compound  space group  case  measured  theory  result
monoclinic Ba(OH)2·H2O  Pm, #6  -  -  PET-MAD, quasi-harmonic to first order, at constant pressure (on a structure that the potential relaxed and DFT didn't)  constant-pressure heat capacity at room temperature from a machine-learning potential 116.8 J/(mol K)
monoclinic BaBOF3  Cc, #9  -  -  a learned potential, harmonic, on a structure that the potential relaxed and DFT didn't  upper edge divided by lower edge of the lowest-frequency gap in the phonon spectrum computed with a machine-learning force field (1 without a gap) 1.04; zero-point energy from a machine-learned potential 78.4 meV atom⁻¹; S_vib (298 K, MLIP) 126.6 J/(mol K)
ThIrSi  P63/mmc  -  -  r2SCAN, harmonic, at constant volume  lattice specific heat at 298 K in the harmonic approximation (r2SCAN) 70.2 J/(mol K)
tetragonal TiHfN2  P4/mmm, #123  -  -  GGA-PBEsol  mean linear expansion coefficient α at room temperature 6.480 ppm/K; average Grüneisen parameter at room temperature 1.829; C_p(300 K) 78.64 J/(mol K); S(298.15 K) 76.20 J/(mol K)
hexagonal ScSrSiH  P-6m2, #187  temperature: 300  -  self-consistent phonons (a learned potential corrected by r2SCAN, on DFT's structure as the potential relaxed it when warm)  SCPH phonon free energy at room temperature using a machine-learned potential corrected to r2SCAN 20.3 meV atom⁻¹; S_vib (300 K, SCPH, r2SCAN-corrected MLIP) 101.6 J/(mol K); minimum T with no imaginary phonon modes (SCPH + r²SCAN-corrected MLIP) 0.0 K
orthorhombic ScY2C4S  Imm2, #44  -  -  PBEsol, quasi-harmonic to first order, at constant pressure  isobaric heat capacity C_p at room temperature (PBEsol) 160.8 J/(mol K)
orthorhombic inverse perovskite Ca3GeO  Pnma, #62  -  -  self-consistent phonons (a learned potential corrected by r2SCAN, on DFT's structure as the potential relaxed it when warm)  minimum T with no imaginary phonon modes (SCPH + r²SCAN-corrected MLIP) 0.0 K; static ω of the softest cell-doubling phonon (T = 300 K, SCPH, r²SCAN-corrected ML potential) 21 cm⁻¹; static ω(Γ) of the lowest optical branch at room temperature (SCPH, ML potential corrected to r2SCAN) 13 cm⁻¹; SCPH lowest static phonon frequency of the superlattice at room temperature with an interatomic potential corrected to the r2SCAN level 13 cm⁻¹; S_vib (300 K, SCPH, r2SCAN-corrected MLIP) 150.0 J/(mol K); SCPH phonon free energy at room temperature using a machine-learned potential corrected to r2SCAN -8.6 meV atom⁻¹
cubic In2PdLi  Fm-3m, #225  -  -  PET-OMAD-S (machine-learned potential)  frequency of the lowest Γ-point optical mode (negative values denote imaginary frequencies) 122.4 cm⁻¹; mean linear expansion coefficient α at room temperature 20.25 ppm/K; average Grüneisen parameter at room temperature 2.103; C_p(300 K) 97.44 J/(mol K); S(298.15 K) 151.76 J/(mol K)
monoclinic ScICl  C2/m, #12  -  -  a learned potential, harmonic, on a structure that the potential relaxed and DFT didn't  upper edge divided by lower edge of the lowest-frequency gap in the phonon spectrum computed with a machine-learning force field (1 without a gap) 1.15; zero-point energy from a machine-learned potential 28.5 meV atom⁻¹; S_vib (298 K, MLIP) 111.6 J/(mol K)
quicklime (CaO)  -  -  linear thermal expansion coefficient 13.8 10⁻⁶/K (cubic, 293 to 1273 K), Grüneisen parameter 1.35 (300 K), heat capacity 42.8 J/(mol K), standard entropy 9.5 cal/(mol K) (298 K, heat capacity measurements)  GGA-PBE  mean linear expansion coefficient α at room temperature 13.06 ppm/K; average Grüneisen parameter at room temperature 1.652; C_p(300 K) 43.48 J/(mol K); S(298.15 K) 41.88 J/(mol K)
PtBiSe  P213  -  -  GGA-PBEsol  frequency of the lowest Γ-point optical mode (negative values denote imaginary frequencies) 49.28 cm⁻¹; C_p(300 K) 74.28 J/(mol K); S(298.15 K) 127.86 J/(mol K)
rhombohedral In2Li3  R-3m, #166  -  -  GGA-PBEsol  frequency of the lowest Γ-point optical mode (negative values denote imaginary frequencies) 98.26 cm⁻¹; mean linear expansion coefficient α at room temperature 27.27 ppm/K; linear thermal expansion coefficient perpendicular to the c axis at room temperature 27.89 ppm/K; linear thermal expansion coefficient parallel to the c axis at room temperature 26.03 ppm/K; average Grüneisen parameter at room temperature 1.363; C_p(300 K) 117.65 J/(mol K)